DFT results

With DFT (r2SCAN), we obtain for YHf44B90 (Cmmm) a unit cell volume of 2678 Å³ and a number of formula units Z of 2.